Simulation summary

r²SCAN gives ZrCu<sub>5</sub>Al<sub>7</sub> [Imm2, No. 44] a shear modulus of elasticity of 84.3 GPa, a Young's modulus (Y) of 208 GPa, a Poisson's ratio ν of 0.24, a density of 5.40 g/cm^3, a B of 131 GPa and a universal anisotropic index of 0.06.
r²SCAN+rVV10 gives LaSnTe<sub>3</sub> [C2/m, No. 12] a shear modulus of elasticity of 9.6 GPa, a Young's modulus (Y) of 26.4 GPa, a Poisson's ratio ν of 0.37, a density of 5.99 g/cm^3, a B of 33.7 GPa and a universal anisotropic index of 8.4.
r²SCAN gives LaAs<sub>2</sub>P<sub>3</sub> [P2<sub>1</sub>/m, No. 11] a shear modulus of elasticity of 29.0 GPa, a Young's modulus (Y) of 72.1 GPa, a Poisson's ratio ν of 0.24, a density of 4.70 g/cm^3, a B of 33.3 GPa and a universal anisotropic index of 3.2.
r²SCAN predicts that CaY4Pd5 [P4/mmm] has a shear modulus of elasticity of 32.1 GPa, a Young's modulus (Y) of 85.2 GPa, a Poisson's ratio ν of 0.33, a density of 7.15 g/cm^3, a B of 82.9 GPa and a universal anisotropic index of 0.10.
r²SCAN gives Er<sub>3</sub>Co<sub>2</sub>Ge<sub>4</sub> [C2/m, No. 12] a shear modulus of elasticity of 62.2 GPa, a Young's modulus (Y) of 155 GPa, a Poisson's ratio ν of 0.25, a density of 9.23 g/cm^3, a B of 103 GPa and a universal anisotropic index of 0.54.
r²SCAN gives SrO<sub>2</sub> [C2/c, No. 15] a shear modulus of elasticity of 33 GPa and a Young's modulus (Y) of 87 GPa.
r²SCAN gives LuIn<sub>3</sub>O<sub>6</sub> [Ia-3, No. 206] a shear modulus of elasticity of 64 GPa and a Young's modulus (Y) of 169 GPa.
r²SCAN+rVV10 gives C<sub>18</sub>H<sub>28</sub>N<sub>4</sub>O<sub>8</sub> [P-1, No. 2] a shear modulus of elasticity of 6.8 GPa, a Young's modulus (Y) of 16.9 GPa, a Poisson's ratio ν of 0.25, a density of 1.40 g/cm^3, a B of 9.5 GPa and a universal anisotropic index of 12.
r²SCAN+rVV10 predicts that RbAlO<sub>2</sub> [Fd-3m, No. 227] has a shear modulus of elasticity of 47 GPa and a Young's modulus (Y) of 122 GPa.
r²SCAN+D4 predicts that Al(TeO3)(OH) [P21/m] has a shear modulus of elasticity of 46 GPa and a Young's modulus (Y) of 108 GPa.
r²SCAN gives Hf<sub>3</sub>Co<sub>2</sub>Zn<sub>3</sub> [P-62m, No. 189] a shear modulus of elasticity of 44.5 GPa, a Young's modulus (Y) of 120 GPa, a Poisson's ratio ν of 0.34, a density of 10.9 g/cm^3, a B of 127 GPa and a universal anisotropic index of 0.56.
r²SCAN predicts that Ti<sub>3</sub>AlB<sub>4</sub> [Pmmm, No. 47] has a shear modulus of elasticity of 186 GPa, a Young's modulus (Y) of 427 GPa, a Poisson's ratio ν of 0.15, a density of 4.33 g/cm^3, a B of 200 GPa and a universal anisotropic index of 0.25.